Simulation summary

| compound | method | remark | result |
|---|---|---|---|
| rock-salt KF (100)/TiO₂ (112) [I4₁/amd] junction | r2SCAN+rVV10 with HSE06 band edges | - | band offset VBM(KF) − VBM(TiO₂) 0.183 eV; band offset CBM(KF) − CBM(TiO₂) 4.99 eV |
| P-4m2 Ga2AsP(100) [zincblende (110)] on P213 RuSi(110) | r2SCAN+rVV10 with HSE06 band edges | - | band offset VBM(Ga₂AsP) − VBM(RuSi) -0.66 eV; band offset CBM(Ga₂AsP) − CBM(RuSi) 0.40 eV |
| cubic CdS (110)/orthorhombic BaSiO₃ (001) junction | r2SCAN+rVV10 with HSE06 band edges | - | band offset VBM(CdS) − VBM(BaSiO₃) 1.50 eV; band offset CBM(CdS) − CBM(BaSiO₃) -2.85 eV |
| cubic ZnS (110)/antifluorite Na₂O (110) junction, lattice match 2 | r2SCAN+rVV10 with HSE06 band edges | - | band offset VBM(ZnS) − VBM(Na₂O) 0.397 eV; band offset CBM(ZnS) − CBM(Na₂O) 0.209 eV |
| hexagonal CdS (101̄0)/tetragonal Ba₂SnO₄ (001) junction | r2SCAN+rVV10 with HSE06 band edges | - | band offset VBM(CdS) − VBM(Ba₂SnO₄) 0.743 eV; band offset CBM(CdS) − CBM(Ba₂SnO₄) -1.49 eV |
| hexagonal InGaO₃ (0001)/TiO₂ (110) [P4₂/mnm] junction | r2SCAN+rVV10 with HSE06 band edges | - | band offset VBM(InGaO₃) − VBM(TiO₂) -0.38 eV; band offset CBM(InGaO₃) − CBM(TiO₂) -0.45 eV |
| tetragonal Nd₂O₂Te (103)/tetragonal Sm₂O₂Te (103) junction | r2SCAN+rVV10 with HSE06 band edges | 4f levels left out | band offset VBM(Nd₂O₂Te) − VBM(Sm₂O₂Te) -0.0142 eV; band offset CBM(Nd₂O₂Te) − CBM(Sm₂O₂Te) 0.133 eV |
| monoclinic Te₂O₅ (100)/orthorhombic Ca₂Ge (001) junction | r2SCAN+rVV10 with HSE06 band edges | - | band offset VBM(Te₂O₅) − VBM(Ca₂Ge) -2.98 eV; band offset CBM(Te₂O₅) − CBM(Ca₂Ge) -0.345 eV |
| cubic Sc₂O₃ (110)/cubic C (110) junction | r2SCAN+rVV10 with HSE06 band edges | - | band offset VBM(Sc₂O₃) − VBM(C) -2.18 eV; band offset CBM(Sc₂O₃) − CBM(C) -1.80 eV |
| cubic RbH (100)/hexagonal InN (101̄0) junction, lattice match 2 | r2SCAN+rVV10 with HSE06 band edges | - | band offset VBM(RbH) − VBM(InN) -0.890 eV; band offset CBM(RbH) − CBM(InN) 2.33 eV |
| hexagonal MoSe₂ (0001)/tetragonal La₂Pd₂O₅ (100) junction | r2SCAN+rVV10 with HSE06 band edges | - | band offset VBM(MoSe₂) − VBM(La₂Pd₂O₅) 0.429 eV; band offset CBM(MoSe₂) − CBM(La₂Pd₂O₅) -1.03 eV |
| trigonal Te (101̄0)/rhombohedral MgAl₂Se₄ (0001) junction | r2SCAN+rVV10 with HSE06 band edges | - | band offset VBM(Te) − VBM(MgAl₂Se₄) 0.81 eV; band offset CBM(Te) − CBM(MgAl₂Se₄) -0.74 eV |